Crystal; Symmetry; Theory; Remark; Result
Cr3Ga4Te12Zn2; #12; r2SCAN+rVV10; -; "volume of the conventional unit cell 1224 Å³; number of atoms in the cell 42"
Nb6Zn7; #166; r²SCAN; -; volume of the conventional unit cell (hexagonal axes, Z = 3) 602.2 Å³
CrO3Y; #62; PET-OMat-S (machine-learned potential); not the ground state; volume of the conventional unit cell (Z = 4) 227.6 Å³
C2HfSi; #8; GGA-PBEsol; -; volume of the conventional unit cell (Z = 8) 414.8 Å³
C14 Laves phase KAu2; P63/mmc; r²SCAN; -; volume of the conventional unit cell (Z = 4) 273.6 Å³
GeLiTe2; #2; r²SCAN; -; "volume of the conventional unit cell 703.7 Å³; number of formula units Z 6"
InSSb; #62; rev-vdW-DF2; -; volume of the conventional unit cell (12 atoms) 341.5 Å³
Ba2Se6TiZr; #164; SevenNet-0 (machine-learned potential); -; "volume of the conventional unit cell 283.3 Å³; number of atoms in the cell 10"
GaNi; #63; r²SCAN; -; "volume of the conventional unit cell 99.23 Å³; number of formula units Z 4"
O3Sr; #41; r²SCAN; -; "volume of the conventional unit cell 228.0 Å³; number of formula units Z 4; volume per atom 14.25 Å³"
AgPd; #70; r2SCAN+D3(BJ); -; "volume of the conventional unit cell 250.6 Å³; number of atoms in the cell 16"
Br2Cl4Cs2Mo; #139; HISS; -; "volume of the conventional unit cell 604.9 Å³; number of formula units Z 2"